1. AgNi2O4 in R-3m: r²SCAN+U average net Bader charge per Ag atom 0.93 e, average net Bader charge per Ni atom 1.44 e, average net Bader charge per O atom -0.95 e